First-principles data

perovskite-type YRh3B by PBE → unit cell volume (Z = 1) 74.10 Å³, volume per atom 14.82 Å³
NiCu6 (R-3m, #166) by r2SCAN → unit cell volume (hexagonal axes, 21 atoms) 238.1 Å³
IrCo3 (Cmc21) by SevenNet-0 (machine-learned potential) → unit cell volume (Z = 4) 187.4 Å³
MgS2 (Ibam, #72) by r2SCAN+D3 → unit cell volume (Z = 4) 217.7 Å³, volume per atom 18.14 Å³
BaIn3 (Pm-3m) by PET-MAD-S 1.6 (machine-learned potential) → unit cell volume 124.4 Å³, number of formula units Z 1
Ta2W2C3 (I4/mmm, #139) by r2SCAN → unit cell volume 165.1 Å³, number of formula units Z 2
Rh5SiGe2 (Pmc21, #26) by r2SCAN → unit cell volume 222.6 Å³, number of formula units Z 2
Ta5W2 (C2/m, #12) by vdW-DF3-opt2 → unit cell volume (Z = 2) 240.5 Å³, volume per atom 17.18 Å³
Sc3MgC (Pm-3m, #221) by r2SCAN → unit cell volume 97.85 Å³, number of formula units Z 1
Si5GeS12 (C2, #5) by r2SCAN → unit cell volume 932.8 Å³, number of formula units Z 2
Mg2HgZnSe4 (P3m1, #156) by PBEsol → unit cell volume 206.5 Å³, number of atoms in the cell 8
MgAgGaSe2S (P1, #1) by PBEsol → unit cell volume (12 atoms) 285.4 Å³, volume per atom 23.78 Å³
CoNiGeSi (P21, #4) by SevenNet-l3i5 (machine-learned potential) → unit cell volume 95.31 Å³, number of atoms in the cell 8
CdSe (P3221) by rVV10 → unit cell volume 155.7 Å³, number of formula units Z 3
Y3HfN4 (Cmmm, #65) by WC → unit cell volume 215.0 Å³, number of formula units Z 2
Li6CCl2 (Immm) by r2SCAN → unit cell volume (18 atoms) 268.2 Å³